Simulation summary

Within r²SCAN, Ca2NaSe [No. 166] is found to have a density of 2.15 g/cm³, an energy above competing phases of 37 meV/atom, a cohesive energy of 3.07 eV/atom and a states at Fermi level of 0.31 per eV per atom.
Within r²SCAN, ordered In0.6Ga0.4P0.4Sb0.6 [No. 160] is found to have a density of 5.213 g/cm³, a mean distance to the nearest neighbour of 2.606 Å, a lattice constant a of 4.330 Å, a lattice constant c of 53.62 Å and a mean distance from the Ga site to its 4 nearest neighbours of 2.563 Å.
Within r²SCAN, Sn2La8Si [No. 12] is found to have a density of 6.46 g/cm³.
Within r²SCAN, PdPtTe2 [P-3m1] (1 + 1 superlattice) is found to have a density of 10.56 g/cm³, a mean distance to the nearest neighbour of 2.801 Å, a lattice constant a of 4.195 Å, a lattice constant c of 5.742 Å, a mean distance from Pt to its 8 nearest neighbours of 2.808 Å and a mean distance from Pd to its 8 nearest neighbours of 2.851 Å.
(Ta2O5)0.603(HfO2)0.347(Lu2O3)0.05 glass was studied in r²SCAN+rVV10 (remark: a learned potential made the glass), where its density equals 7.755 g/cm³, its Young's modulus equals 95.000 GPa, its mean coordination of the cations equals 5.797, its mean bond length equals 2.012 Å and its formation energy equals -3.184 eV/atom.
Experiment gives In2Se3 (hexagonal) a density of 5.8 g/cm³ (298 K). Experiment gives In2Se3 (phase not stated) a cohesive energy of 3.05 eV per atom (heats of formation). Within r²SCAN+rVV10, In2Se3 [No. 164] is found to have a density of 5.99 g/cm³, an energy above competing phases of 20 meV/atom and a cohesive energy of 3.33 eV/atom.
Within r²SCAN, SrCo2Al3 [Cmcm] is found to have a density of 4.54 g/cm³.
Within r²SCAN, Rh3Te8 [No. 148] is found to have a density of 8.02 g/cm³, an energy above competing phases of -10 meV/atom, a cohesive energy of 3.53 eV/atom and a states at Fermi level of 0.29 per eV per atom.
GeSb6Te [No. 6] was studied in r²SCAN+rVV10, where its density equals 6.48 g/cm³, its energy above competing phases equals 41 meV/atom, its cohesive energy equals 2.90 eV/atom and its states at Fermi level equals 0.05 per eV per atom.
PdCo2 [No. 227] was studied in r²SCAN, where its density equals 10 g/cm³.
Ba3CuTi2O8 [C2/m] was studied in r²SCAN, where its density equals 5.36 g/cm³.
Within r²SCAN, Bi2Zr6P [No. 189] is found to have a density of 8.31 g/cm³, an energy above competing phases of -14 meV/atom, a cohesive energy of 5.37 eV/atom and a states at Fermi level of 0.71 per eV per atom.